First-principles data

cubic lanthanum sesquioxide (Ia-3), holes
functional: HSE06 + SOC
peak relaxation-time-normalized power factor at 300 K: 3.8 ×10¹⁰ W/(m K² s)
peak relaxation-time-normalized power factor at 600 K: 5.8 ×10¹⁰ W/(m K² s)